Crystal; Space group; Case; Method; Result
monoclinic sodium yttrium oxide; C2/c, no. 15; (001) facet, O-terminated, with NaY beneath, from the bulk band edges; HSE06; surface ionization potential 5.5 eV
BaCdO2; P3121; -; r2SCAN+rVV10; conduction-band effective mass 0.42 m_e
monoclinic ZnNa₂Si₃O₈; P2₁, no. 4; -; r2SCAN; C46 -10.8 GPa
hexagonal Zn₄PtHf; P6/mmm, no. 191; -; r2SCAN; "DOS within ~0.2 eV of E_F 0.249 states/eV per atom; intraband plasma frequency ω_p (isotropic average) 4.790 eV; bare in-plane plasma frequency ω_p,ab 4.452 eV; bare c-axis plasma frequency ω_p,c 5.403 eV; (ρλ)_avg over directions 16.53 10⁻¹⁶ Ω m²; basal-plane ρλ 19.14 10⁻¹⁶ Ω m²"
C8H6N2O2Se4; P-1; -0.8% biaxial strain in the (100) plane; r2SCAN+D3(BJ); volume per atom 13 Å3/atom
Nb2VZn; P4/mmm; -; r2SCAN; ΔE_f 0.0 eV per atom
monoclinic SnCu₃BiS₄; Pm, no. 6; -; r2SCAN+rVV10; volume per atom 21 Å3/atom
cubic CdPd₂Mg; Fm3̄m, no. 225; -; PET-OMat-S (machine-learned potential); ΔE_f -0.6 eV per atom